DFT results

Task: estimate the r²SCAN+rVV10 result for RbCuIrCl6 (C2).
Answer: mean atoms-in-molecules (AIM) basin volume for Rb 28.4 Å3, mean atoms-in-molecules (AIM) basin volume for Cu 10.7 Å3, mean atoms-in-molecules (AIM) basin volume for Ir 14.6 Å3 and mean atoms-in-molecules (AIM) basin volume for Cl 28.0 Å3

Task: estimate the r²SCAN+rVV10 with HSE06 band edges result for P63/mmc C(0001)/Pnna GeAsSe(001) (remark: this method failed a lab check: a barrier's change between two metals on one substrate).
Answer: Schottky barrier height for electrons 0.72 eV and Schottky barrier height for holes 1.56 eV

Task: estimate the r²SCAN result for Li3GeAs3Te7 (R3).
Answer: net spin moment 0.00 μB per atom

Q: What does DD-PBE0 give for Pb2ZnSe3 (Cc) (on the lattice of Cd2ZnSe3)?
A: The computed VBM–CBM gap is 0.84 eV.

Task: estimate the r²SCAN + spin-orbit coupling result for free holes in LiMo2O8Y (P-1) (remark: The holes are so heavy that they may hop rather than move in bands, which the calculation assumes).
Answer: thermoelectric power at 900 K and a carrier density of 1e+18 cm⁻³ 842 uV/K, thermoelectric power at 900 K and a carrier density of 1e+19 cm⁻³ 644 uV/K, thermoelectric power at 900 K and a carrier density of 1e+20 cm⁻³ 446 uV/K and thermoelectric power at 900 K and a carrier density of 1e+21 cm⁻³ 247 uV/K

Task: estimate the r²SCAN result for Heusler AlHfNi2.
Answer: interband contribution to ε2 at 0.5 eV 39, interband contribution to ε2 at 0.75 eV 52, interband contribution to ε2 at 1 eV 27, interband contribution to ε2 at 1.25 eV 13, interband contribution to ε2 at 1.5 eV 9.7 and interband contribution to ε2 at 2 eV 9.4

Task: estimate the r²SCAN result for P3PtSe4Y8 (R-3m).
Answer: ρλ figure of merit along the worst transport axis 36.1 ×10⁻¹⁶ Ω m²

Q: What does r²SCAN give for Ag4Bi3InS8 (R-3m)?
A: The heat of formation is -0.36 eV/atom.

Task: estimate the a dielectric-dependent hybrid + spin-orbit coupling result for the AgTaO3–BiGaO3 heterointerface on a (001) SrTiO3 substrate (remark: this method failed a lab check: barrier for electrons).
Answer: conduction band offset (BiGaO3 relative to AgTaO3) 0.112 eV

Q: What does r²SCAN+rVV10 give for CuNa2RbS2 (I4/mmm)?
A: The in-plane (ab) electron effective mass is 0.44 m_e and the electron effective mass along c is 0.34 m_e.

Q: What does r²SCAN give for F6IrZn (P-31c)?
A: The conduction-band density-of-states effective mass is 33 m_e, the NC (300 K) is 4.7e+21 per cm³, the energy offset of the next same-spin conduction band is 2.20 eV, the hole effective mass mp* is 19 m_e, the density-of-states mass md* for holes is 22 m_e and the valence band effective density of states Nv at 300 K is 2.7e+21 per cm³.

Q: What does HSE06 + spin-orbit coupling give for electrons in ZnGaAlTe2Se2 (P1)?
A: The thermoelectric power at 300 K and a carrier density of 1e+18 cm⁻³ is -406 uV/K, the thermoelectric power at 300 K and a carrier density of 1e+19 cm⁻³ is -218 uV/K, the thermoelectric power at 300 K and a carrier density of 1e+20 cm⁻³ is -101 uV/K and the thermoelectric power at 300 K and a carrier density of 1e+21 cm⁻³ is -35 uV/K.

Task: estimate the PET-MAD-S 1.6 (machine-learned potential) result for GaSb (R-3m) (under uniaxial strain of -2% in the [0001] direction).
Answer: atomic volume 28.7 Å³ per atom

Q: What does r²SCAN+U give for Ca6ZnMnO8 (P4/mmm)?
A: The bulk modulus B is 126 GPa.

Q: What does r²SCAN+rVV10 give for a-In0.69Ga0.21Al0.1O1.5 (remark: a learned potential made the glass)?
A: The harmonic heat capacity at 500 K is 0.465 kJ/(kg K) and the harmonic heat capacity at 600 K is 0.479 kJ/(kg K).

Task: estimate the r²SCAN result for ErO4V (I41/a).
Answer: mean Er on-site force constant 201 N/m, mean V on-site force constant 719 N/m and mean O on-site force constant 240 N/m

Q: What does r²SCAN give for Zr2NiRuBi2 (I-42d) (at 300 K)?
A: The median phonon mean free path for heat conduction is 73 nm, the median speed of heat-carrying phonons is 2.3 km/s and the thermal-conductivity-weighted median phonon lifetime is 31 ps.

Q: What does rVV10 give for HfS6Se4Sn4 (P3m1) (-0.75% (0001) biaxial strain)?
A: The lowest zone-centre optic mode frequency (negative when imaginary) is 13.33 cm⁻¹.

Q: What does BLYP give for Br4CsIn2Tl (P2/m) (remark: doubtful)?
A: The directionally averaged hole effective mass (harmonic mean) is 1.502 m_e.

Task: estimate the HSE06 + spin-orbit coupling result for AgKSe (P4/nmm).
Answer: σ/τ at zero doping and T = 900 K 0.0015 ×10¹⁸ per Ω m s

Q: What does HSE06 give for FrCuPaSe3 (Cmcm)?
A: The computed minimum vertical gap between the valence and conduction bands is 2.30 eV.

Q: What does r²SCAN give for ScSi4TiZr4 (P4/m)?
A: The Bader partial charge averaged over Sc sites is 1.35 e, the Bader partial charge averaged over Zr sites is 1.17 e, the Bader partial charge averaged over Ti sites is 0.93 e and the Bader partial charge averaged over Si sites is -1.74 e.

Task: estimate the r²SCAN+rVV10 result for vacancy-ordered double perovskite Cl6Cs2Tc.
Answer: Bader partial charge averaged over Cs sites 0.88 e, Bader partial charge averaged over Tc sites 1.72 e and Bader partial charge averaged over Cl sites -0.58 e

Q: What does PBEsol give for Co6NiPt (P4/mmm) (1 + 1 superlattice)?
A: The calculated density is 11.33 g/cm^3, the ⟨dNN⟩ is 2.452 Å, the length of lattice vector a is 2.542 Å, the lattice parameter c is 13.77 Å, the average distance from Ni to its 12 nearest neighbors is 2.488 Å and the average distance from Pt to its 12 nearest neighbors is 2.600 Å.

Task: estimate the HSE06 result for Ce on Hf's site in amorphous HfSiO4 (mean over sites) (remark: this method missed its lab check; a learned potential made the glass).
Answer: ε_vert(+1→0) − E_VBM 2.37 eV, Ec − E_vert(+1→0) 3.57 eV, ε_vert(0→-1) − E_VBM 4.42 eV, Ec − E_vert(0→-1) 1.52 eV, ε_vert(-1→0) − E_VBM 1.71 eV and Ec − E_vert(-1→0) 4.23 eV

Q: What does r²SCAN+rVV10 give for B2F2O3Pb (P31m)?
A: The electron band mass is 0.96 m_e.

Q: What does r²SCAN+rVV10 give for amorphous C63Si32H5 at 2.462 g/cm³ (remark: a learned potential made the glass)?
A: The κ_min (Cahill-Pohl, 300 K) is 1.6 W/m·K, the glass-limit thermal conductivity from Cahill's formula for T ≫ ΘD is 2.4 W/m·K, the longitudinal sound velocity vl is 9.95 km/s and the transverse sound velocity is 5.82 km/s.

Q: What does r²SCAN give for HfO7Si2Sn (C2)?
A: The ε_inf is 3.82, the ε_ion is 27.4, the refractive index n is 1.95, the birefringence is 0.114, the normal-incidence reflectance below the band gap is 0.104 and the optical polarizability is 16.1 Å³ per formula unit.

Q: What does r²SCAN give for BrCo2La2 (P-6m2)?
A: The perceptual lightness L* is 74, the a* is -3, the CIE b* is 5 and the C* (CIELAB color) is 6.

Q: What does r²SCAN+U give for O4SnV (P-1) (remark: the magnetic order is undecided)?
A: The maximum local magnetic moment is 0.81 μB and the magnetization is 0.18 T.

Task: estimate the r²SCAN result for C2Ni4Sr (Cmmm).
Answer: Re(ε) at 633 nm 0.17 and imaginary part of the dielectric function at 633 nm 13

Q: What does r²SCAN+rVV10 give for Cs2HgRb2Sb2 (R-3m)?
A: The number of electrons in occupied 5p states per Cs atom is 6.0, the DOS-weighted average of E − E_VBM over occupied Cs 5p states is -9.58 eV, the number of electrons in occupied 4p states per Rb atom is 6.0, the DOS-weighted average of E − E_VBM over occupied Rb 4p states is -11.90 eV, the number of electrons in occupied 5d states per Hg atom is 9.9 and the DOS-weighted average of E − E_VBM over occupied Hg 5d states is -7.08 eV.